| Crystal | Space group | Functional | Remark | Result |
|---|---|---|---|---|
| CdCoO2 | R3m | DFT (PBE) | not the ground state | magnetic moment per formula unit 3.03 μB |
| Au2Cl13 | P-1 | r2SCAN+rVV10 | - | total spin moment 0.99 μB/formula unit |